Simulation summary

We ran r2SCAN on Al3 Co1 Sc8 (space group P6_3mc, No. 186) and found that its bulk elastic modulus is 72 GPa. When Ir1 Zr3 (space group I-42m, No. 121) is calculated with r2SCAN, the bulk elastic modulus is 127 GPa. When Ca7 N2 Sn3 (space group Cmmm, No. 65) is calculated with r2SCAN, the bulk elastic modulus is 51 GPa. When Mn1 Pd1 Sb6 (space group C2/m, No. 12) is calculated with r2SCAN, the bulk elastic modulus is 52 GPa. We ran r2SCAN on NiPt4Cu3 (space group I4/mmm) and found that its bulk elastic modulus is 220 GPa. When Pd1 Sn2 Sr1 (space group Cmcm, No. 63) is calculated with r2SCAN, the bulk elastic modulus is 62 GPa. When Mo1 O8 P2 Sr1 (space group P-1, No. 2) is calculated with r2SCAN+U, the bulk elastic modulus is 43 GPa. We ran r2SCAN on Fe3 P2 Pd1 (space group Pmc2_1, No. 26) and found that its bulk elastic modulus is 181 GPa. We ran r2SCAN on silver pyrosilicate (space group P2/c, No. 13) and found that its bulk elastic modulus is 84 GPa. When ordered Mg0.5Zn0.5Te (space group Pmc2_1, No. 26) is calculated with r2SCAN+rVV10, the bulk elastic modulus is 44 GPa. We ran r2SCAN on Ca1 Mg2 Pd1 (space group Cmcm, No. 63) and found that its bulk elastic modulus is 46 GPa. When ordered Ba0.5Sr0.5In (space group R3m, No. 160) is calculated with r2SCAN, the bulk elastic modulus is 19 GPa. We ran PET-OMat-S+D3(BJ) (machine-learned potential) on Br3 Cl1 K1 Na2 Tl1 (space group Pm, No. 6) and found that its bulk elastic modulus is 20 GPa. When C5H5CuN3O5 (space group Pnma) is calculated with r2SCAN+rVV10, the bulk elastic modulus is 34 GPa. We ran r2SCAN on Co6 Ni1 P4 (space group P-6m2, No. 187) and found that its bulk elastic modulus is 232 GPa. We ran r2SCAN on Ca2La2Rh (space group P4/mmm) and found that its bulk elastic modulus is 35 GPa.